[r2SCAN] Co2Ni3 in C2/m, No. 12: mean distance from Co to its 12 nearest neighbours = 2.467 Å